Simulation summary

Crystal, Functional, Work of separation [J/m2], Shortest nearest-neighbor distance across the interface [Å], Interfacial dipole [eV]
WS₂(0001) (P6₃/mmc) with a Ba₄Sb₂O(001) (I4/mmm) overlayer, r²SCAN+rVV10, 0.46, 3.29, -0.99